First-principles data

Crystal, Symmetry, System, Method, Result
ReTiPb2O6, C2/m, (010) facet, r²SCAN, surface formation energy 0.98 J/m^2
GaZnIr2, P4/mmm, -, HSE, average DOS within approximately ±0.2 eV of the Fermi level 0.181 states/eV per atom; GH 112.9 GPa; Young's modulus (Voigt–Reuss–Hill average) 292.7 GPa; stiffness matrix element C11 378.3 GPa; stiffness matrix element C12 175.2 GPa; stiffness matrix element C13 171.4 GPa